r2SCAN gives Zr₉Mo₄Rh (#194) a convex hull distance ΔE_hull of 6 meV per atom, an E_coh per atom of 5.83 eV per atom, a Fermi-level density of states of 0.89 per eV per atom, a bare Sommerfeld coefficient of 29.4 mJ/(mol K²) and a mass per unit volume of 7.56 g/cc.
r²SCAN+rVV10, harmonic, at constant volume gives SrPt₅ (#191) a harmonic vibrational heat capacity at 298 K calculated with r2SCAN of 145.2 J/(mol K).
r2SCAN predicts that Zr2Co2Sn (P4/mbm) has a convex hull distance ΔE_hull of 20 meV per atom, an E_coh per atom of 5.22 eV per atom, a Fermi-level density of states of 0.29 per eV per atom, a bare Sommerfeld coefficient of 3.45 mJ/(mol K²), a mass per unit volume of 7.99 g/cc and a ΔH_f (incl. SOC) of -0.401 eV per atom.
r2SCAN gives Sc6Mg2Fe (Amm2) a convex hull distance ΔE_hull of 98 meV per atom, an E_coh per atom of 3.53 eV per atom, a Fermi-level density of states of 0.93 per eV per atom, a bare Sommerfeld coefficient of 19.62 mJ/(mol K²) and a mass per unit volume of 2.98 g/cc.